First-principles data

formula  symmetry  case  functional  remark  result
lutetium chromium oxide Lu₂CrO₆  C2/c  -  r2SCAN meta-GGA  -  shear modulus 42 GPa; Young's modulus 112 GPa
bischofite (MgCl₂·6H₂O)  -  -  r2SCAN+rVV10  -  electron effective mass 0.46 m_e
calcium nickel fluoride CaNi₂F₆  P-31m  -  GW (G0W0 from r2SCAN)  -  theoretical least direct gap 7.62 eV; theoretical band gap with spin-orbit coupling 7.37 eV; distance between the two spins' valence tops 0.58 eV; distance between the two spins' conduction bottoms 0.21 eV; quasiparticle weight at valence top 0.75; quasiparticle weight at conduction bottom 0.87
Ca₂GeO₄  Pnma  Li-on-Ca substitution, site 4a at 0 0 0, in the growth that favours it most  r2SCAN with HSE06 band edges  further charges may be stable  formation energy with Fermi level at valence band top (charge +1) 1.93 eV; formation energy with Fermi level at valence band top (charge 0) 1.61 eV; formation energy with Fermi level at valence band top (charge -1) 3.39 eV
TeO₃  C2/m  free carriers (electrons)  r2SCAN+SOC  -  Seebeck coefficient at 600 K (doping 1e+18 per cm³) -488 μV/K; Seebeck coefficient at 600 K (doping 1e+19 per cm³) -293 μV/K; Seebeck coefficient at 600 K (doping 1e+20 per cm³) -121 μV/K
Ag2HgSnTeSe3  Cm  Se vacancy, site 2a at 0.84 0 0.72, in the growth that favours it most  r2SCAN+rVV10 with HSE06 band edges  further charges may be stable  formation energy with Fermi level in mid gap 1.19 eV
Ir-Ga-Al compound Ir₆Ga₅Al  Immm  -  r2SCAN meta-GGA  -  states at the Fermi level 0.27 per eV per atom
strontium plutonium hydride SrPu₂H₈  C2/m  -  r2SCAN meta-GGA  -  field gradient Vzz (Sr) 3.38 ×10²¹ V/m²; field gradient's asymmetry (Sr) 0.87; quadrupole coupling size (Sr) 24.9 MHz; highest NQR line (Sr) 3.89 MHz
Sc-Ru-Cu compound Sc₄Ru₃Cu  P4/mmm  -  r2SCAN meta-GGA  -  wavelength (dip in reflectance) 440 nm; reflectance (dip in reflectance) 40 %
Co₈Mn₄Si₃B  Pm-3m  -  r2SCAN meta-GGA  -  formation energy -0.34 eV/atom
Ti6RhSe2  P-62m  -  r2SCAN meta-GGA  -  theoretical band gap 0.00 eV
La6Ge2SeS3  C2/m  -  r2SCAN+rVV10  -  volume 27.7 Å³/atom
Cu₂SiS₃  Cmc2₁  -  HSE06 hybrid DFT  -  formation energy -0.58 eV/atom
La₄AsSeS₂  P2/m  -  r2SCAN+rVV10  -  unscreened plasma energy of free electrons 3.87 eV; least unscreened plasma energy over polarisations 3.63 eV; lowest plasmon 1.85 eV; width of clear window above plasmon 0.00 eV; sunlight absorbed by an opaque piece 50 %; daylight through a 10 nm film 76 %
V-Ir compound VIr  Pmma  on the lattice of CrIr  r2SCAN+SOC  -  density of states within about 0.2 eV of the Fermi level 1.159 states/eV per atom; mean Fermi velocity 2.907 10⁵ m/s
olivine-type Mg2SiS4  Pnma  Si on S's site, site 8d at 0.17 0.52 0.25  HSE06 hybrid DFT  further charges may be stable  transition level above valence band (+4/+2) 0.61 eV; transition level below conduction band (+4/+2) 3.42 eV; transition level above valence band (+2/+1) 1.55 eV; transition level below conduction band (+2/+1) 2.47 eV; transition level above valence band (+1/0) 1.96 eV; transition level below conduction band (+1/0) 2.07 eV